Simulation summary

Q: What does DFT-LDA give for NbAl7 [Fm-3m]?
A: The volume of the unit cell is 500.0 Å³, the number of formula units Z is 4 and the volume per atom is 15.62 Å³.

Task: estimate the r²SCAN result for SnWO4 [C2/c].
Answer: volume of the unit cell (Z = 4) 356.9 Å³

Q: What does PET-OMat-S (machine-learned potential) give for ordered ScAl₀.₅Ga₀.₅WO₆ [P3̄, trigonal]?
A: The volume of the unit cell (18 atoms) is 198.8 Å³ and the volume per atom is 11.04 Å³.

Task: estimate the Stillinger-Weber (force field) result for CdHg₂S₅SeZn₃ [Cm, monoclinic].
Answer: volume of the unit cell (Z = 2) 545.7 Å³

Task: estimate the r²SCAN result for ZnBeTe2 [P-4m2].
Answer: volume of the unit cell 613.2 Å³ and number of formula units Z 6

Task: estimate the r²SCAN result for AlNb₆Ta [Cmmm, orthorhombic].
Answer: volume of the unit cell (16 atoms) 283.5 Å³

Q: What does r²SCAN give for AgO₈TmW₂ [I4̄, tetragonal]?
A: The volume of the unit cell (Z = 2) is 302.6 Å³ and the volume per atom is 12.61 Å³.

Task: estimate the r2SCAN+rVV10 result for C₁₀H₂₄N₂O₄ [C2/m, monoclinic].
Answer: volume of the unit cell 672.0 Å³, number of atoms in the cell 80 and volume per atom 8.400 Å³

Q: What does rev-vdW-DF2 give for CSe2 [Cmce]?
A: The volume of the unit cell (12 atoms) is 338.6 Å³.

Task: estimate the r2SCAN+D4 result for LiNb₂Se₄ [P3̄m1, trigonal].
Answer: volume of the unit cell (7 atoms) 138.8 Å³

Task: estimate the r²SCAN result for alpha-NaO₃V [C2/c, monoclinic].
Answer: volume of the unit cell 553.6 Å³ and number of atoms in the cell 40

Q: What does GGA-PBEsol give for rhombohedral BaTiO3 [R3m]?
A: The volume of the unit cell (hexagonal axes, Z = 3) is 190.3 Å³ and the volume per atom is 12.69 Å³.

Task: estimate the r²SCAN result for CoHf₂ [I4/mcm, tetragonal].
Answer: volume of the unit cell 215.0 Å³ and number of atoms in the cell 12

Q: What does PBE+D3 give for Eu₃In₂P₄ [Pnnm, orthorhombic]?
A: The volume of the unit cell is 430.7 Å³, the number of formula units Z is 2 and the volume per atom is 23.93 Å³.

Q: What does r²SCAN give for C₅TaW₂Zr₂ [P3m1, trigonal]?
A: The volume of the unit cell is 114.4 Å³ and the number of atoms in the cell is 10.

Task: estimate the r²SCAN result for LiCu3Ru2O6 [C2/m].
Answer: volume of the unit cell 265.4 Å³, number of atoms in the cell 24 and volume per atom 11.06 Å³

Task: estimate the GFN1-xTB (tight binding) result for InN [P6₃/mmc, hexagonal].
Answer: volume of the unit cell (4 atoms) 60.67 Å³ and volume per atom 15.17 Å³

Task: estimate the HISS result for BePbGe2P4 [I-4].
Answer: volume of the unit cell 337.6 Å³ and number of atoms in the cell 16

Task: estimate the r²SCAN result for CuO₃Ta [R3̄c, rhombohedral].
Answer: volume of the unit cell (hexagonal axes) 330.0 Å³ and number of atoms in the cell 30

Q: What does HSE06+D3 give for O₅TiTl₂ [Pnma, orthorhombic]?
A: The volume of the unit cell is 397.1 Å³, the number of formula units Z is 4 and the volume per atom is 12.41 Å³.

Q: What does r²SCAN give for RhSr₂Zn [P2₁/m, monoclinic]?
A: The volume of the unit cell is 226.5 Å³ and the number of atoms in the cell is 8.

Task: estimate the GGA-PBEsol result for Ca₂Cr₃Ni₃P₆Sr [F222, orthorhombic].
Answer: volume of the unit cell 935.5 Å³, number of formula units Z 4 and volume per atom 15.59 Å³

Q: What does PET-OMat-S+D3(BJ) (machine-learned potential) give for BiSbS3 [Cm]?
A: The volume of the unit cell is 485.5 Å³ and the number of formula units Z is 4.

Task: estimate the r2SCAN+rVV10 result for MoO₅Sb [Cc, monoclinic].
Answer: volume of the unit cell (Z = 20) 1704 Å³

Q: What does r²SCAN give for MoN₄Ti₄ [I4/m, tetragonal]?
A: The volume of the unit cell (18 atoms) is 187.0 Å³ and the volume per atom is 10.39 Å³.

Q: What does r²SCAN give for Pb₉Pd [I4/m, tetragonal]?
A: The volume of the unit cell is 1206 Å³ and the number of formula units Z is 4.

Q: What does r²SCAN give for AgBaFS [P4/nmm, tetragonal]?
A: The volume of the unit cell (Z = 2) is 168.8 Å³ and the volume per atom is 21.10 Å³.

Q: What does GGA-PBEsol give for BaO₂ [C2/m, monoclinic]?
A: The volume of the unit cell (6 atoms) is 96.15 Å³ and the volume per atom is 16.03 Å³.

Q: What does r²SCAN give for BrClH₂Na₄O₂ [Pm, monoclinic]?
A: The volume of the unit cell is 158.6 Å³ and the number of atoms in the cell is 10.

Q: What does r²SCAN give for GeO₆Te₂ [C2/c, monoclinic]?
A: The volume of the unit cell is 761.4 Å³ and the number of formula units Z is 4.

Task: estimate the GGA-PBEsol result for AlCo₃Ga₂ [I4/mmm, tetragonal].
Answer: volume of the unit cell 273.0 Å³ and number of atoms in the cell 24

Q: What does GGA-PBEsol give for rock salt AlAs?
A: The volume of the unit cell is 145.0 Å³ and the number of formula units Z is 4.